Calculated properties

DFT (LDA) gives InAu2Sb (No. 166) (remark: doubtful: it relaxed to a cell whose proportions differ from the given one's by over 8%; without LO-TO splitting) an ω_max(Γ) of 145 cm-1. r2SCAN+rVV10 predicts that CrHf3S8 (No. 166) has an average Bader volume of Cr of 9.7 Å3, an average Bader volume of Hf of 11.9 Å3 and an average Bader volume of S of 26.7 Å3. DFT-r2SCAN gives La4O4(PO4)Cl (No. 31) a mean net atomic charge of La from Bader analysis of 2.17 e, a mean net atomic charge of P from Bader analysis of 3.86 e, a mean net atomic charge of O from Bader analysis of -1.46 e and a mean net atomic charge of Cl from Bader analysis of -0.81 e. r2SCAN+rVV10 shifted to the HSE06 gap predicts that Tl2SiS3 (No. 12) has a calculated absorption onset energy minus bandgap of 0.12 eV, a direct absorption onset at α = 10 μm⁻¹ of 3.09 eV, a direct absorption coefficient at 589 nm of 0.00 per μm and a theoretical maximum power conversion efficiency of a 0.5 μm thick solar cell from direct absorption of 9.6 %. DFT-r2SCAN gives F on O's site next to interstitial H in MgO (Fm-3m) a metastable (2+/+) thermodynamic transition level above the valence band edge of 3.85 eV and a metastable (+/0) thermodynamic transition level above the valence band edge of 1.89 eV. PET-OMAD-S+D3(BJ) (machine-learned potential) gives mercuric fluoride (No. 62) (+2% axial strain in the [100] direction) a lowest zone-centre optic mode frequency (negative when imaginary) of 36.97 cm-1. DFT-PBEsol predicts that CoWF6 (No. 148) has a lattice parameter c of 13.91 Å, a mass per unit volume of 5.416 g/cm^3 and a mean nearest-neighbor separation of 1.953 Å. SCAN+rVV10 predicts that AlBNP (Pmc21) (-1.5% biaxial strain in the (100) plane) has an E_strained − E_unstrained of 6.486 meV/atom and an average in-plane stress (σ_xx + σ_yy)/2 (tensile > 0) of -5.924 GPa. DFT-HSE06 gives C5H10Ag2N4S2 (No. 13) a calculated energy gap of 4.50 eV. DFT-r2SCAN predicts that silver tetrachloropalladate (No. 64) has an E_form of -0.65 eV per atom. DFT-r2SCAN gives Hf2ZrGeO8 (I-42m) a 4p-projected electron count per Ge site in the occupied bands of 0.9, a mean energy of the filled germanium 4p states measured from the valence band edge of -4.32 eV, a 2p-projected electron count per O site in the occupied bands of 5.0 and a mean energy of the filled oxygen 2p states measured from the valence band edge of -2.45 eV. DFT-r2SCAN predicts that the NiAs-type palladium antimonide (10-10) surface (terminated by Sb over 2 Pd) has a specific surface energy of 0.74 J/m².